DFT results

Au3Rb8Br4Cl (space group R-3m) was studied in r²SCAN+rVV10, where its energy above the convex hull equals 50 meV atom⁻¹, its cohesive energy (E_coh) equals 2.91 eV/atom, its D_calc equals 4.28 g/cm³ and its DFT+SOC formation energy equals -1.298 eV/atom.

Y3RuBi (space group P21/m) was studied in r²SCAN+rVV10, where its magnitude of CQ(Bi) equals 215 MHz and its highest zero-field quadrupole resonance frequency of the Bi nuclei equals 34.1 MHz.

Within r2SCAN meta-GGA, TaHf2Mg3N6 (space group C2/m) is found to have an imaginary part of the dielectric constant due to interband transitions at 0.5 eV of 2.5, an imaginary part of the dielectric constant due to interband transitions at 0.75 eV of 0.97, an imaginary part of the dielectric constant due to interband transitions at 1 eV of 2.5, an imaginary part of the dielectric constant due to interband transitions at 1.25 eV of 0.73, an imaginary part of the dielectric constant due to interband transitions at 1.5 eV of 0.36 and an imaginary part of the dielectric constant due to interband transitions at 2 eV of 0.25.

Within DFT (PBEsol), Rb2TlBaLa4Ta5O21 (space group C2/m) is found to have a calculated direct band gap of 3.59 eV.

Within BEEF-vdW, SnMgTe2 (space group P3m1) is found to have a minimum optical phonon frequency ω_min at the Γ point (imaginary modes negative) of 41.25 1/cm.

Rh3U3Sb4 (space group I-43d) was studied in r2SCAN meta-GGA, where its ωp equals 1.24 eV, its root-mean-square Fermi velocity equals 1.18 ×10⁵ m/s and its ρλ equals 41.8 ×10⁻¹⁶ Ω m².

MgV5O12 (space group P1) was studied in r²SCAN+U (remark: the magnetic order is undecided), where its net spin moment equals 0.2 μB per atom.

Ce2Se2BrCl (space group P-4m2) (1 + 1 superlattice) was studied in DFT (PBEsol), where its maximum local spin moment equals 0.883 μB.

Within r²SCAN+U and HSE06, Ni2CaF6 (space group P-31m) is found to have a high-frequency dielectric constant ε∞ of 2.21, an ε_ionic of 3.34, an optical refractive index of 1.49, an optical birefringence of 0.036, a reflectance R (hν < Eg) of 0.038 and an electronic polarisability of 7.83 Å³ per formula unit.

MnPt (space group Pm-3m) was studied in PET-OMat-S (machine-learned potential) (remark: not the ground state; without LO-TO splitting), where its highest-frequency Γ mode without LO–TO splitting equals 194 1/cm.

AlB2-type CrB2 (space group P6/mmm) (at 300 K) was studied in r2SCAN meta-GGA (remark: metallic, and in good metals electrons carry most of the heat; the lattice part leaves out scattering by electrons, so may be too high), where its a-axis lattice thermal conductivity equals 85 W m⁻¹ K⁻¹, its κph ∥ b equals 85 W m⁻¹ K⁻¹ and its lattice thermal conductivity along the c axis equals 74 W m⁻¹ K⁻¹. As measured, it has a thermal conductivity of 22.3 W/(m K) (AlB2 type) and a thermal conductivity of 32 W/(m K) (hexagonal).

Ir3Cr (space group P63/mmc) was studied in r2SCAN meta-GGA, where its formation energy equals -0.2 eV/atom.

The (11-20) surface of Ti2GaC (space group R3m) (6.1 Å film) was studied in r2SCAN meta-GGA, where its mean nearest-neighbour (NN) spacing equals 2.168 angstrom, its film thickness t from the outermost nuclear positions equals 4.505 angstrom and its minimum distance between any two atoms equals 1.980 angstrom.

Ag2ZrLaSb2 (space group P-3m1) was studied in DFT (PBEsol), where its formation energy equals -0.5 eV/atom.

Within r²SCAN+rVV10 with HSE06 band edges, BeS(110) grown on CuInS2(101) is found to have a valence band discontinuity ΔEv (positive if higher in BeS) of -1.85 eV and a conduction band discontinuity ΔEc (positive if higher in BeS) of 1.04 eV.

Pt3In2As (space group Cmcm) was studied in r2SCAN meta-GGA, where its real permittivity ε′ at 633 nm equals -6.1 and its Im(ε) at 633 nm equals 13.

ZrCuRbTe2S (space group Cmcm) was studied in r²SCAN+rVV10, where its nearest-neighbour bond length d(Cu–S) equals 2.33 angstrom, its nearest-neighbour bond length d(Cu–Te) equals 2.58 angstrom, its nearest-neighbour bond length d(Zr–S) equals 2.67 angstrom and its nearest-neighbour bond length d(Rb–S) equals 3.44 angstrom.

Mn2HgK3Cl9 (space group P-3m1) was studied in r²SCAN+U+rVV10, where its maximum spin moment within an atomic sphere equals 4.42 μB.

ZnHgMg2Te4 (space group R3m) was studied in r2SCAN meta-GGA, where its hole eff. mass (directional harmonic avg.) equals 0.240 m0.

Within HSE06 hybrid DFT, interstitial O in Ag3BiO3 (space group I41) (remark: further charges may be stable) is found to have a (0/-2) CTL above the VBM of 1.19 eV and a (0/-2) CTL below the CBM of 1.43 eV.

Within r2SCAN meta-GGA, BaAgAu10 (space group Pmmm) is found to have a barium 5p occupation number per atom of 6.0, a DOS-weighted average of E − EF over occupied Ba 5p states of -13.77 eV, a silver 4d occupation number per atom of 9.9, a DOS-weighted average of E − EF over occupied Ag 4d states of -4.00 eV, a gold 5d occupation number per atom of 9.8 and a DOS-weighted average of E − EF over occupied Au 5d states of -4.40 eV.

Within rev-vdW-DF2, ZrSi4C3Ge2 (space group Imm2) is found to have a formation energy of 0.1 eV/atom.

NpRb4F10 (space group I4/m) was studied in r²SCAN+U, where its electronic DOS at the Fermi energy equals 0.52 per eV per atom.

Ca3GeO4Cl2 (space group Pnma) was studied in r2SCAN meta-GGA, where its chlorine 3p occupation number per atom equals 5.8 and its centroid of the occupied Cl 3p PDOS (E_VBM = 0) equals -1.50 eV.

P4/nmm Ta2Se(001) on F-43m ZnTe(110) was studied in r²SCAN+rVV10 (remark: this method failed a lab check: work of separation), where its work of separation (WoS) equals 0.265 J/m².

B6As (space group R-3m) was studied in r2SCAN meta-GGA, where its elastic tensor component C11 equals 459 GPa, its elastic tensor component C12 equals 91.2 GPa, its elastic tensor component C13 equals 61.6 GPa, its elastic tensor component C33 equals 386 GPa, its elastic tensor component C44 equals 187 GPa and its elastic tensor component C14 equals -5.6 GPa.

Within r²SCAN shifted to the HSE06 gap, BaMg2P2O8 (space group R-3) is found to have a long-wavelength refractive index of 1.65, a high-frequency dielectric constant ε∞ of 2.71, an optical constant n at 589 nm of 1.66, an optical birefringence (λ → ∞) of 0.002, a double refraction for 589 nm light of 0.002 and a V-number of 81.

FeMoTi2 (space group P4/mmm) was studied in r2SCAN meta-GGA, where its real permittivity ε′ at 633 nm equals -1.4 and its Im(ε) at 633 nm equals 20.

Within r²SCAN+U, MnFe5(PO4)6 (space group P1) is found to have a calculated direct band gap of 1.24 eV.

WAl2O6 (space group P42/mnm) was studied in r²SCAN shifted to the HSE06 gap, where its long-wavelength refractive index equals 2.13, its high-frequency dielectric constant ε∞ equals 4.52, its optical constant n at 589 nm equals 2.19, its optical birefringence (λ → ∞) equals 0.122, its double refraction for 589 nm light equals 0.130 and its V-number equals 22.

Within r2SCAN meta-GGA, Co2NiGe (space group P4/mmm) is found to have a Co 3d partial density of states at the Fermi level per eV per Co atom of 0.45, a Ni 3d partial density of states at the Fermi level per eV per Ni atom of 0.19, a Ge 4s partial density of states at the Fermi level per eV per Ge atom of 0.034 and a Ge 4p partial density of states at the Fermi level per eV per Ge atom of 0.16.

Within r²SCAN+U, WLuBa2O6 (space group R-3m) is found to have a cell volume per atom of 15 Å^3/atom.